r²SCAN gives the neutral Sc vacancy in Sc2CrSbO8 in Cmmm (24-atom cell, from the pure elements) (remark: doubtful) a formation energy of 13.8 eV.
r²SCAN predicts that the neutral Al vacancy (site 1 of 4) in CuAl7 in P4/mmm (32-atom cell, Al-rich) (remark: doubtful) has a formation energy of 0.8 eV.
MS0 gives a neutral Te vacancy (site 2 of 8) in WTiMo2Te8 in P1 (24-atom cell, from the pure elements) (remark: doubtful: it includes the strain energy of another functional's geometry) a formation energy of 1.4 eV.
r²SCAN predicts that a neutral Ba vacancy in BaSr4O5 in C2/m (Ba-rich) has a formation energy of 7.4 eV.
r²SCAN predicts that the neutral Cu vacancy in Hf2CuSi4 in Cmcm (Cu-rich) has a formation energy of 1.3 eV.
HSE gives a neutral Pt-on-Cu antisite defect (site 1 of 6) in Pt2Cu3 in Pm (30-atom cell, Cu-rich) (remark: doubtful: it includes the strain energy of another functional's geometry) a formation energy of 0.4 eV.
r²SCAN predicts that the neutral In vacancy (site 1 of 2) in In2Ga6N7As in P3m1 (48-atom cell, from the pure elements) has a formation energy of 5.2 eV.
r2SCAN+rVV10 predicts that the neutral Cs vacancy in Cs3CeHo2Te6 in C2/m (site 2a at 0 0 0, Cs-rich) has a formation energy of 2.3 eV.
r²SCAN predicts that a neutral Ni-on-Rh antisite (site 3 of 3) in Rh5Ni2 in I4/mmm (35-atom cell, Rh-rich) has a formation energy of 0.0 eV.
GGA-PBEsol gives a neutral C interstitial defect in LaRhAl4Si2 in P4/mmm (32-atom cell, from the pure elements) a formation energy of 2.2 eV.
HSE06+D3(BJ) predicts that the neutral Mg vacancy (site 2 of 2) in Mg2CdSn3O6 in Cm (48-atom cell, from the pure elements) (remark: doubtful: it includes the strain energy of another functional's geometry) has a formation energy of 8.0 eV.
SG4 gives a neutral Cu interstitial in K2Y4Cu4Se9 in C2/m (38-atom cell, from the pure elements) (remark: doubtful: it includes the strain energy of another functional's geometry) a formation energy of 1.1 eV.
HSE predicts that the neutral Cu vacancy (next to 4 Cu and 6 Sn) in AuCu5Sn4 in P1 (30-atom cell, from the pure elements) (remark: doubtful: it includes the strain energy of another functional's geometry) has a formation energy of 0.3 eV.
MS-PBEl predicts that the neutral S vacancy (site 5 of 6) in Ta3WS6Te2 in P1 (24-atom cell, from the pure elements) (remark: doubtful: it includes the strain energy of another functional's geometry) has a formation energy of 3.3 eV.
PET-OMat-S (machine-learned potential) predicts that a neutral Mn-on-Cu antisite defect in CuMnSeTe in Cm (32-atom cell, from the pure elements) has a formation energy of -0.2 eV.
MACE-MPA-0 (machine-learned potential) gives a neutral Sb-on-Pd antisite defect (site 2 of 2) in Pd6InSb in P-6m2 (24-atom cell, from the pure elements) a formation energy of 0.2 eV.
r²SCAN predicts that the neutral Ga vacancy in In3GaO6 in Ia-3 (Ga-rich) has a formation energy of 9.5 eV.
GGA-PBEsol predicts that a neutral Mn-on-Ga antisite defect in Ti2MnRh2CuGa2 in P-4m2 (32-atom cell, from the pure elements) has a formation energy of 1.6 eV.
r2SCAN+rVV10 predicts that a neutral Pt-on-S antisite defect (site 6 of 6) in HfNbPtS6 in P3m1 (36-atom cell, from the pure elements) has a formation energy of 2.4 eV.
r²SCAN predicts that the neutral O vacancy in Na6ScNb3Si6O24 in P1 (O-rich) has a formation energy of 5.7 eV.
r²SCAN predicts that the neutral La vacancy in Sr3LaPd4 in P4/mmm (32-atom cell, from the pure elements) (remark: doubtful) has a formation energy of 2.8 eV.
r²SCAN gives a neutral B vacancy in Ga3BN2P2 in P3m1 (32-atom cell, from the pure elements) a formation energy of 3.0 eV.
r2SCAN+U predicts that the neutral Ca vacancy in CaCu3Co4O12 in Im-3 (Ca-rich) has a formation energy of 9.1 eV.